Simulation summary

Experimentally, Ge3N4 (P31c) has a bulk modulus of 178 GPa (α). When α-Ge₃N₄ is calculated with r²SCAN, the dν/dP of the highest-wavenumber mode is 5.8 cm-1/GPa, the mode Grüneisen parameter γ of the highest optical phonon is 1.19, the minimum phonon Gruneisen parameter with a low-frequency cutoff of 50 cm-1 is -1.2 and the volumetric elastic modulus is 186 GPa.

We ran HSE06+SOC on BiRhS (P2₁3) and found that its intrinsic Seebeck coefficient at 600 K with DOS scattering is 569 μV/K and its intrinsic Seebeck coefficient at 900 K with DOS scattering is 368 μV/K.

When the (110) facet of CaAuBi (F4̄3m) (outermost layer CaAuBi, subsurface CaAuBi) is calculated with r2SCAN+rVV10, the vacuum work function is 3.44 eV.

As measured, Zr5CuSb3 (P63/mcm) has a = 8.526, c = 5.786 Å (Hf5Sn3Cu type). When Zr₅CuSb₃ (P6₃/mcm) is calculated with r²SCAN, the lattice parameter along the a axis is 8.614 Å and the unit-cell parameter c is 5.819 Å.

We ran r2SCAN+rVV10 with HSE06 band edges on Li on Mg's site in Ca2MgAs2 (Cmc21) and found that its (0/−) defect level above the top of the valence band is 0.04 eV and its (0/−) defect level below the bottom of the conduction band is 1.86 eV.

When HfSnO₄ (P2₁/m) is calculated with r²SCAN (remark: without LO-TO splitting), the ω_max(Γ) is 707 1/cm.

When Co2C (Pnnm) (-2.25% biaxial strain in the (001) plane) is calculated with PET-OMat-S (machine-learned potential), the lowest zone-centre optic mode frequency (negative when imaginary) is 147.4 1/cm.

We ran r2SCAN+rVV10 with HSE06 band edges on a film of monoclinic Ga₂O₃ (100) on orthorhombic Rh₂S₃ (100) and found that its valence band offset of the film with respect to the substrate is -2.90 eV and its conduction band offset of the film with respect to the substrate is 0.125 eV.

When BaTe2 (Pnma) is calculated with HSE06+SOC, the intrinsic carrier conc. (T = 600 K) is 9.1e+16 per cm³ and the intrinsic carrier conc. (T = 900 K) is 2.1e+18 per cm³.

We ran r²SCAN on the (010) surface of Ra8In8O19 (Cm) (remark: may be polar) and found that its specific surface energy is 1.09 J m⁻².

When Mg₅NiAg₆ (Immm) is calculated with r²SCAN, the wavelength of the dip in R(λ) is 520 nm and the reflectance R(λ_dip) is 67 %.

When a film of trigonal Co₂AlSi₂ (0001) on hexagonal CdSe (112̄0) is calculated with r2SCAN+rVV10, the d_min (film–substrate) is 2.33 Å and the interface dipole Δ is 0.653 eV.

As measured, MoO3 (Pnma) has a surface electron affinity of 6.4 eV. We ran HSE on the (001) facet of MoO₃-II (P2₁/m) (outermost layer O, subsurface Mo, from the bulk band edges) and found that its surface electron affinity χ is 6.32 eV.

When Hf₂WRu₅B₂ (P4/mbm) is calculated with r²SCAN, the average Bader volume of Hf is 12.2 Å^3, the average Bader volume of W is 14.3 Å^3, the average Bader volume of Ru is 16.1 Å^3 and the average Bader volume of B is 7.8 Å^3.

When In vacancy in CdIn2GeAs4 (I-42m) is calculated with HSE (remark: further charges may be stable), the (+/0) defect level above the top of the valence band is 0.47 eV and the (+/0) defect level below the bottom of the conduction band is 0.00 eV.

When CaCuO₂ (Cmmm) is calculated with r2SCAN+U, the ΔE_hull is 89 meV/atom and the mass per unit volume is 4.71 g cm⁻³.

When Ga₃Te₂Se (Cmcm) (temperature: 900, bands: hse06, carriers: electrons, doping: 19) is calculated with r2SCAN's bands fitted to HSE06's (with spin-orbit coupling), the HSE06+SOC band gap of the bands used is 1.18 eV.

When SrGd2PtO5 (P4/mbm) is calculated with r²SCAN, the number of 2p electrons per oxygen atom in filled states is 5.0 and the centre of gravity of the occupied O 2p states with respect to the top of the valence band is -3.23 eV.

We ran r2SCAN+rVV10 on amorphous Hf59Zr35Ba6 oxide (remark: a learned potential made the glass; this method failed its lab check; its conductivities tend to be low) and found that its Allen–Feldman thermal conductivity κAF at T = 100 K is 0.404 W/m·K, its Allen–Feldman thermal conductivity κAF at T = 150 K is 0.562 W/m·K, its Allen–Feldman thermal conductivity κAF at T = 200 K is 0.680 W/m·K, its Allen–Feldman thermal conductivity κAF at T = 250 K is 0.766 W/m·K, its Allen–Feldman thermal conductivity κAF at T = 400 K is 0.901 W/m·K and its Allen–Feldman thermal conductivity κAF at T = 500 K is 0.943 W/m·K.

We ran HSE on RbLiGeBr₄ (P2₁/m) and found that its computed band gap is 3.51 eV.

We ran r²SCAN on ordered Hf₁.₅Zr₀.₅C (R3̄m) and found that its electronic DOS in a window of about ±0.4 eV centered on the Fermi energy is 0.528 states/eV per atom.

We ran r²SCAN on CaTaAsO₆ (P3̄1c) and found that its average Bader volume of Ca is 12.4 Å^3, its average Bader volume of Ta is 9.1 Å^3, its average Bader volume of As is 5.8 Å^3 and its average Bader volume of O is 14.1 Å^3.

When Ge₇Se (P2/m) is calculated with HSE, the formation energy from the elements is -0.04 eV per atom.

When Sc₂Ir₅GeB₂ (P4/mbm) is calculated with r²SCAN (remark: metallic, and in good metals electrons carry most of the heat), the B/G ratio is 2.03, the vl is 5.43 km/s, the shear wave velocity is 2.96 km/s, the Debye velocity is 3.30 km/s, the Debye characteristic temperature is 414 K and the amorphous limit of the lattice thermal conductivity is 1.1 W/m·K.

When MnPd₄Au₃ (I4/mmm) is calculated with r²SCAN, the absorption cross section per unit volume of a small sphere in water from 400 to 700 nm is 17 μm²/μm³ and the absorption cross section per unit volume of a small sphere in water from 700 to 1350 nm is 5.1 μm²/μm³.

We ran r²SCAN on Li₂Si₂O₅ (Ccc2) (600 K) and found that its phonon frequency at 50% of cumulative κ_lat (grain size 100 nm) is 101 1/cm and its phonon frequency at 90% of cumulative κ_lat (grain size 100 nm) is 411 1/cm.

We ran r2SCAN shifted to the HSE06 gap on Rb₂WF₈ (Imm2) and found that its photon energy hν at the 1 per micron onset of direct absorption is 5.90 eV, its computed excess of the optical onset over the energy gap is 0.49 eV, its photon energy hν at the 10 per micron onset of direct absorption is 6.54 eV, its coefficient of direct absorption for 589 nm light is 0.00 per μm and its ideal solar cell efficiency for a 0.5 μm thick absorber with direct absorption only is 0.0 %.

We ran r2SCAN+SOC on Ni₃Ga₇ (Im3̄m) (remark: The undoped crystal's own electrons and holes change the coefficient by 10 μV/K or more up to 10²¹ per cm³ at 300 K, up to 10²¹ at 600 K and up to 10²¹ at 900 K, and the second set's often at heavier doping and lower temperature too. Those values, of which some even have their sign reversed, hang on the overlap, and on giving electrons and holes the same relaxation time. HSE06 gives these bands no gap) and found that its intrinsic carrier conc. (T = 300 K) is 3e+21 per cm³, its intrinsic carrier conc. (T = 600 K) is 3e+21 per cm³ and its intrinsic carrier conc. (T = 900 K) is 3.1e+21 per cm³.

When ordered In₀.₅Al₀.₅P (I4̄2d) is calculated with r2SCAN shifted to the HSE06 gap, the computed excess of the optical onset over the energy gap is 0.39 eV, the photon energy hν at the 10 per micron onset of direct absorption is 3.38 eV, the coefficient of direct absorption for 589 nm light is 0.00 per μm and the ideal solar cell efficiency for a 0.5 μm thick absorber with direct absorption only is 6.6 %.

When ZrTeF₂ (P4/nmm) is calculated with r²SCAN, the average volume per atom is 18.3 A^3/atom.

We ran r2SCAN+U+rVV10 on RbNiIrCl₆ (P312) and found that its size of the Ni NMR quadrupolar coupling CQ is 2.65 MHz, its highest NQR transition frequency for Ni is 1.32 MHz, its EFG tensor eigenvalue Vzz for Cl is 16.5 ×10²¹ V/m², its chlorine electric field gradient (EFG) asymmetry parameter is 0.86, its size of the Cl NMR quadrupolar coupling CQ is 32.5 MHz and its highest NQR transition frequency for Cl is 18.1 MHz.

When LiTl₂CuS₂ (Ibam) is calculated with r2SCAN+rVV10 shifted to the HSE06 gap, the computed excess of the optical onset over the energy gap is 0.61 eV, the photon energy hν at the 10 per micron onset of direct absorption is 2.14 eV, the coefficient of direct absorption for 589 nm light is 8.7 per μm and the ideal solar cell efficiency for a 0.5 μm thick absorber with direct absorption only is 16.3 %.